First-principles data

AlScYLaO6 (R3) (-0.8% biaxial strain in the (0001) plane) was studied in MACE-MPA-0+D3(BJ) (machine-learned potential), where its energy relative to the unstrained structure equals 1.892 meV atom⁻¹ and its average of the two in-plane principal stresses (tension taken as positive) equals -3.251 GPa.

Within optB88-vdW, HfSeTe (P3m1) (+1% biaxial strain in the (0001) plane) (remark: without LO-TO splitting) is found to have a highest phonon wavenumber at q = 0 (without LO–TO splitting) of 186 1/cm.

Within r2SCAN, InCrSc2C (P4/mmm) is found to have an ε_2^inter(0.5 eV) of 14, an ε_2^inter(0.75 eV) of 17, an ε_2^inter(1 eV) of 20, an ε_2^inter(1.25 eV) of 14, an ε_2^inter(1.5 eV) of 9.9 and an ε_2^inter(2 eV) of 14.

An O interstitial in Lu3B5O12 (Pmna) was studied in r²SCAN with HSE06 band edges, where its N_unpaired (q = +2) equals 0.00, its N_unpaired (q = +1) equals 1, its N_unpaired (q = 0) equals 0.00, its N_unpaired (q = -1) equals 1 and its N_unpaired (q = -2) equals 0.00.

Within r2SCAN, BaIn2P4O14 (C2/c) is found to have a compression modulus of 57 GPa.

Within r2SCAN, NbTi3 (I4/mmm) is found to have a Re ε_r at 633 nm wavelength of -1.3 and an imaginary part of the dielectric function at 633 nm of 18.

Al6NiIrCu4 (P4mm) was studied in HSE06, where its electronic density of states near the Fermi level (within about 0.4 eV) equals 0.211 states/eV per atom.

PtNiCu2Al4 (Pmmm) was studied in r2SCAN, where its electron-phonon coupling strength λ equals 0.324 and its electronic mean free path ℓ at 300 K equals 17.68 nm.